Calculated properties

PBE+U gives FeHfO6Sr2 (No. 120) a magnetization M of 0.4 μB per atom.
DFT (r2SCAN) predicts that EuNb2O6Sr (No. 225) has a maximum local magnetic moment of 6.84 μB, a J_s of 0.62 T, a magnitude of the spin polarization at the Fermi level of 6 % and a magnetic energy difference ΔE = E_other − E_FM (lowest-energy other order) of 0.0 meV per magnetic atom.